formula & space group & functional & V/N [A^3/atom] \\
\hline
rhombohedral InAlO3 & R-3 & DFT-LDA & 10 \\